{"formula": "orthorhombic In₃NAs₂", "sg": "Imm2, orthorhombic", "xc": "DFT (PBEsol)", "unit-cell volume [Å³]": 278.4, "number of formula units Z": 2}
{"formula": "monoclinic barium indium oxide", "sg": "P2₁/c, monoclinic", "xc": "DFT (PBEsol)", "unit-cell volume [Å³]": 406.0, "number of atoms in the cell": 18, "volume per atom [Å³]": 22.56}
{"formula": "tetragonal AgAcPH", "sg": "P4/nmm, tetragonal", "xc": "hybrid DFT (HSE06)", "unit-cell volume [Å³]": 151.4, "number of atoms in the cell": 8}
{"formula": "monoclinic TiV₂WSi₂", "sg": "Pm, monoclinic", "xc": "DFT (r2SCAN)", "unit-cell volume [Å³]": 83.37, "number of formula units Z": 1}